compound; space group; method; result
Li4V(BO3)2; Pnnm; r2SCAN+U; calculated direct band gap 3.16 eV
W2GaC; R3m; PET-OMAD-S (machine-learned potential); "elastic stiffness constant C44 131.8 GPa; VRH Poisson's ratio 0.398; aggregate compressional wave velocity V_P 4.189 km s⁻¹; speed of sound (shear waves, polycrystal) 1.725 km s⁻¹; Debye temperature Θ_D from the average sound velocity 247.8 K"